DFT results

AgCu2AsSe4 (space group P-42m) by AM05 → volume of the conventional unit cell 162.3 Å³, number of atoms in the cell 8, volume per atom 20.29 Å³
YNi2Ga (space group Pnma) by DFT-PBE → cell volume V 258.7 Å³, number of formula units Z 4, volume per atom 16.17 Å³
NbW2Mo2 (space group Cm) by DFT-PBE → unit cell volume 162.8 Å³, number of atoms in the cell 10
CaAu2Sn7 (space group I4/mmm) by DFT-PBEsol → unit cell volume 511.6 Å³, number of atoms in the cell 20
U2Hf (space group P6/mmm) by LAK → unit cell volume (3 atoms) 64.10 Å³
NaCr2OF5 (space group Pmc21) by r2SCAN+U → cell volume (Z = 2) 211.7 Å³
Tl2TeCl2Br4 (space group I4/m) by vdW-DF-C09 → conventional cell volume 546.7 Å³, number of formula units Z 2
CdZnTe2 (space group Cm) by DFT (r2SCAN) → volume of the unit cell (16 atoms) 507.9 Å³
HfSnO4 (space group I41/amd) by PET-OMat-S (machine-learned potential) → unit cell volume 317.7 Å³, number of atoms in the cell 24
CoPtCu (space group P3m1) by DFT-PBEsol → volume of the unit cell (3 atoms) 37.78 Å³
Ta2MoCo8Ni (space group P3m1) by PET-OMat-S (machine-learned potential) → cell volume (Z = 1) 145.1 Å³
Na3Li(SO4)2·6H2O (space group R3c) by LAK → unit cell volume (hexagonal axes, 192 atoms) 1784 Å³
Sc5Si3 (space group P63/mcm) by DFT-PBE → conventional cell volume 314.6 Å³, number of atoms in the cell 16
TaRuSb (space group F-43m) by SCAN+rVV10 → unit cell volume (12 atoms) 228.0 Å³
Sn2C (space group Fm-3m) by DFT-PBEsol → cell volume 245.1 Å³, number of atoms in the cell 12
TaSnS2Se2 (space group P3m1) by PBE+D3(BJ) → conventional cell volume (Z = 1) 128.7 Å³
Ti4Ni4In2BiSb (space group I-4) by DFT (r2SCAN) → unit cell volume 419.0 Å³, number of atoms in the cell 24
Si6B7P7H36 (space group C2) by DFT (r2SCAN) → cell volume V (112 atoms) 5458 Å³, volume per atom 48.73 Å³
HfZrNiS4 (space group Cm) by hybrid DFT (HSE06) → unit-cell volume (14 atoms) 268.2 Å³, volume per atom 19.16 Å³
LuHfTaO6 (space group Pna21) by hybrid DFT (HSE06) → cell volume (Z = 4) 440.6 Å³
Zr3TaSe8 (space group P-3m1) by r2SCAN+rVV10 → cell volume 297.1 Å³, number of atoms in the cell 12
YPt2Pb (space group P63/mmc) by r2SCAN+rVV10 → unit cell volume 166.0 Å³, number of formula units Z 2
ScHfZr2 (space group P-6m2) by DFT (r2SCAN) → conventional cell volume 93.84 Å³, number of atoms in the cell 4, volume per atom 23.46 Å³
Y3MgPt4Sb4 (space group P-43m) by DFT (LDA) → cell volume (12 atoms) 265.6 Å³
KLaTa2O6 (space group Fm-3m) by MACE-MPA-0 (machine-learned potential) → volume of the conventional unit cell 528.2 Å³, number of atoms in the cell 40
CdPbAsCl (space group P3m1) by rev-vdW-DF2 → volume of the unit cell 219.8 Å³, number of atoms in the cell 8, volume per atom 27.47 Å³
KRh14Te2 (space group P4/mmm) by r2SCAN+rVV10 → volume of the unit cell 283.2 Å³, number of atoms in the cell 17
Sc6ZnS2 (space group P-62m) by DFT (r2SCAN) → unit cell volume (Z = 1) 172.1 Å³
epsilon carbide (Fe3C) by DFT (r2SCAN) → cell volume (Z = 2) 81.28 Å³
CuV2O4 (space group C2/c) by r2SCAN+U → cell volume (Z = 4) 296.2 Å³, volume per atom 10.58 Å³
MnCo2CuN (space group P4/mmm) by MACE-MPA-0 (machine-learned potential) → unit cell volume (Z = 1) 53.14 Å³
Ag4CuF5 (space group I4/m) by DFT (r2SCAN) → volume of the unit cell (20 atoms) 281.2 Å³